Simulation summary

Compound	Space group	Theory	ΔE_hull [meV atom⁻¹]	E_coh [eV atom⁻¹]	Electronic density of states at the Fermi level N(EF) [per eV per atom]	Bare linear specific-heat coefficient γb [mJ/(mol K²)]	ρ [g/cm³]
Y8P3NSe3	R-3m	r²SCAN	103	5.50	0.50	17.7	4.93